DFT results

DFT-PBEsol predicts that Y6Ir2Br7 (space group C2/m) has a formation energy of -1.46 eV per atom.
DFT-PBEsol predicts that ZrMoGe2 (space group R-3m) has a formation energy of -0.22 eV per atom.
PET-MAD-S 1.6 (machine-learned potential) gives Ti2VCN2 (space group P3m1) a formation energy of -1.49 eV per atom.
r²SCANh gives CsNbN2 (space group I-42d) a formation energy of -1.01 eV per atom.
DFT-r2SCAN predicts that perovskite LaPdO3 has a formation energy of -2.15 eV per atom.
DFT-r2SCAN predicts that NaNiH3 (space group Pm-3m) has a formation energy of -0.23 eV per atom.
r²SCAN+U predicts that Li6AlCrO4F4 (space group R3m) has a formation energy of -2.95 eV per atom.
r²SCAN+D4 gives Ag3SO4 (space group P-3) a formation energy of -0.87 eV per atom.
PBE+D3 gives zinc blende CuCl (space group F-43m) (remark: doubtful: it includes the strain energy of another functional's geometry) a formation energy of -0.39 eV per atom. In the lab, it shows a formation enthalpy of -137 kJ/mol (298 K).
DFT-r2SCAN predicts that tetragonal YPO4 has a formation energy of -3.30 eV per atom.
r²SCAN+rVV10 predicts that NbMo5Pt2 (space group P-4m2) (remark: doubtful: it includes the strain energy of another functional's geometry) has a formation energy of -0.17 eV per atom.
DFT-r2SCAN predicts that Sm2CoCrO6 (space group P21/c) has a formation energy of -2.88 eV per atom.
DFT-r2SCAN gives KAg4Sb2 (space group R-3m) a formation energy of -0.18 eV per atom.
DFT-r2SCAN predicts that Sm4Mg13Ni4Cd3 (space group Amm2) (spin-restricted) has a formation energy of -0.17 eV per atom.
DFT-PBEsol predicts that ScPdH (space group P4/nmm) has a formation energy of -0.75 eV per atom.
DFT (LDA) predicts that NbCu2P2 (space group P-3m1) has a formation energy of -0.38 eV per atom.
DFT-r2SCAN gives LuHfPb (space group P4/nmm) a formation energy of -0.40 eV per atom.
LAK gives InGaAlN3 (space group P3m1) a formation energy of -0.71 eV per atom.
DFT-r2SCAN gives BaPdBi2 (space group P4/nmm) a formation energy of -0.67 eV per atom.
PBE+D3(BJ) predicts that SnTaS2Se2 (space group P3m1) has a formation energy of -0.55 eV per atom.
r²SCAN+rVV10 predicts that Y2ThSbO4 (space group P4/mmm) has a formation energy of -3.46 eV per atom.
DFT-r2SCAN predicts that Mg4Rh4Pd3P6 (space group Pm-3n) has a formation energy of -0.72 eV per atom.
DFT-r2SCAN gives TiNiBe4 (space group F-43m) a formation energy of -0.26 eV per atom.
DFT-r2SCAN gives Cs2NaI (space group R-3m) a formation energy of -0.81 eV per atom.
DFT-r2SCAN predicts that LaNi2RuB2 (space group Cccm) has a formation energy of -0.45 eV per atom.
DFT-r2SCAN predicts that ordered PdIn0.8Ga0.2 (space group P4/mmm) has a formation energy of -0.56 eV per atom.
DFT-PBEsol gives B2 CaCd (space group Pm-3m) a formation energy of -0.36 eV per atom.
DFT-r2SCAN predicts that Li7DyS5 (space group P2/m) has a formation energy of -1.68 eV per atom.
DFT-r2SCAN gives Na2LiB3O6 (space group C2/c) a formation energy of -2.44 eV per atom.
DFT-r2SCAN predicts that Cs5MnO4 (space group P-1) has a formation energy of -1.44 eV per atom.
r²SCAN+rVV10 gives RbKLuF5 (space group C2/m) a formation energy of -3.74 eV per atom.
r²SCAN+rVV10 predicts that HfTaPb5Te (space group Pmmn) has a formation energy of -0.17 eV per atom.